DFT results

| Compound | Space group | Method | QSGW direct band gap [eV] |
|---|---|---|---|
| CdGaSbTe | R3m | QSGW | 0.82 |